Computed values

ScHfN (space group P6̄m2) | rMS-RPBEl | cell volume (6 atoms) 93.44 Å³